DFT results

According to SevenNet-l3i5 (machine-learned potential), LaTeO (Cmce, No. 64) has a volume of the conventional unit cell (24 atoms) of 569.1 Å³. At the r2SCAN level, Ba6Y2PtRu3O18 (P3m1, No. 156) shows a volume of the conventional unit cell of 440.7 Å³ and a number of atoms in the cell of 30. According to PBEsol, MgYIn2O (P4/mmm, No. 123) has a cell volume V of 107.4 Å³ and a number of formula units Z of 1. At the RPBE level, B2 ScRh (Pm-3m, No. 221) shows a unit cell volume (Z = 1) of 34.54 Å³. According to HSE06, MgBePb2P4 (I-4) has a conventional cell volume (Z = 2) of 371.2 Å³ and a volume per atom of 23.20 Å³. According to LDA, diamond-cubic Ge (Fd-3m) has a unit cell volume of 174.9 Å³ and a number of atoms in the cell of 8. According to PBEsol, LaAg2CdIn (P4/mmm, No. 123) has a unit cell volume of 236.3 Å³, a number of formula units Z of 2 and a volume per atom of 23.63 Å³. At the r2SCAN+rVV10 level, Fe2MnGa (Fm-3m, No. 225) shows a unit cell volume of 201.1 Å³, a number of atoms in the cell of 16 and a volume per atom of 12.57 Å³. According to r2SCAN, CaZnNI (Pnma, No. 62) has a volume of the conventional unit cell of 401.6 Å³, a number of atoms in the cell of 16 and a volume per atom of 25.10 Å³. At the r2SCAN level, ScHfW6N2 (P4mm) shows a unit cell volume (Z = 1) of 142.7 Å³. According to r2SCAN, Zr3Ge4 (Cmcm, No. 63) has a unit cell volume of 526.3 Å³, a number of formula units Z of 4 and a volume per atom of 18.80 Å³. At the PET-OMAD-S (machine-learned potential) level, HfSi7C8 (P3m1, No. 156) shows a volume of the unit cell of 176.0 Å³ and a number of atoms in the cell of 16. According to SevenNet-l3i5 (machine-learned potential), Cs2Sr2PBi (P4mm, No. 99) has a cell volume V of 277.2 Å³, a number of formula units Z of 1 and a volume per atom of 46.19 Å³. At the PET-OMat-S (machine-learned potential) level, Cu2GaAlSe4 (I-4, No. 82) shows a volume of the conventional unit cell of 358.4 Å³ and a number of formula units Z of 2. According to r2SCAN, Mg2BiI (I-42d) has a volume of the conventional unit cell (Z = 4) of 598.9 Å³ and a volume per atom of 37.43 Å³. According to MACE-MPA-0 (machine-learned potential), MgZnCd2O4 (Amm2) has a unit cell volume (16 atoms) of 244.2 Å³ and a volume per atom of 15.26 Å³. At the LDA level, Fe3Al2Ge (P-3m1, No. 164) shows a volume of the conventional unit cell of 66.25 Å³, a number of atoms in the cell of 6 and a volume per atom of 11.04 Å³. According to r2SCAN, KSrBiTeO6 (Pc, No. 7) has a unit cell volume of 292.6 Å³ and a number of atoms in the cell of 20. According to PET-OMAD-S+D3(BJ) (machine-learned potential), zinc-blende AlAs (F-43m) has a cell volume of 178.0 Å³ and a number of formula units Z of 4. At the PBEsol level, PbGe (F-43m, No. 216) shows a unit cell volume (Z = 4) of 251.3 Å³. According to BEEF-vdW, TaNb2Au6 (R-3m) has a volume of the unit cell (hexagonal axes) of 481.8 Å³ and a number of atoms in the cell of 27. According to r2SCAN, NbVC (P3m1) has a unit cell volume (3 atoms) of 37.50 Å³ and a volume per atom of 12.50 Å³. According to r2SCAN, Sc2Ru5AlB2 (P4/mbm, No. 127) has a cell volume of 261.2 Å³, a number of formula units Z of 2 and a volume per atom of 13.06 Å³. According to MACE-MPA-0 (machine-learned potential), MnCoPtNi9 (P4mm, No. 99) has a conventional cell volume (12 atoms) of 138.7 Å³. At the HSE06 level, SrWO4 (I41/amd) shows a volume of the conventional unit cell (Z = 4) of 411.2 Å³. At the r2SCAN+SOC level, Ta3V2W (Cmmm) shows a cell volume V (Z = 2) of 193.4 Å³. At the HSE06+D3 level, fluorite-type barium bromide shows a unit cell volume of 453.3 Å³ and a number of atoms in the cell of 12. According to r2SCAN, Y2Pd15Ag2 (R-3m, No. 166) has a unit-cell volume (hexagonal axes) of 964.4 Å³ and a number of formula units Z of 3. At the r2SCAN+rVV10 level, CsRbCeBr6 (P-31c) shows a cell volume (Z = 2) of 783.7 Å³ and a volume per atom of 43.54 Å³. According to PBE, In2GaPSb2 (Imm2, No. 44) has a volume of the unit cell of 367.8 Å³ and a number of atoms in the cell of 12. According to PET-OMAD-S (machine-learned potential), LaRu2BGe2 (P4/mmm, No. 123) has a cell volume of 96.33 Å³ and a number of formula units Z of 1. At the r2SCAN level, YMgRhSi2 (C2/m, No. 12) shows a cell volume V (Z = 4) of 368.2 Å³.